Formula	Space group	Functional	Result
TlAg₃HfS₄	P4̄3m	r2SCAN with spin–orbit coupling	SOC-induced split-off energy of the valence band 0.073 eV; energy separation of the spin-split valence bands 0.00 meV; conduction band spin-splitting energy 28 meV; conduction-band spin-splitting constant α 0.38 eV Å
LiAuIn₂Te₄	I4̄2m	r2SCAN with spin–orbit coupling	SOC-induced split-off energy of the valence band 0.53 eV; energy separation of the spin-split valence bands 7 meV; valence-band spin-splitting strength αv 0.51 eV Å; conduction band spin-splitting energy 11 meV; conduction-band spin-splitting constant α 0.75 eV Å
ZnBeTe₂	R3m	r2SCAN with spin–orbit coupling	SOC-induced split-off energy of the valence band 0.86 eV; energy separation of the spin-split valence bands 0.00 meV; conduction band spin-splitting energy 0.00 meV; conduction-band spin-splitting constant α 0.13 eV Å
MgZn₃Se₄	I4̄2m	r2SCAN with spin–orbit coupling	SOC-induced split-off energy of the valence band 0.37 eV; energy separation of the spin-split valence bands 0.00 meV; conduction band spin-splitting energy 0.00 meV
ZnSe	R3m	r2SCAN with spin–orbit coupling	SOC-induced split-off energy of the valence band 0.37 eV; energy separation of the spin-split valence bands 0.00 meV; conduction band spin-splitting energy 0.00 meV
NaLiAl₂Te₄	I4̄	r2SCAN with spin–orbit coupling	SOC-induced split-off energy of the valence band 0.79 eV; energy separation of the spin-split valence bands 7 meV; valence-band spin-splitting strength αv 0.19 eV Å; conduction band spin-splitting energy 0.00 meV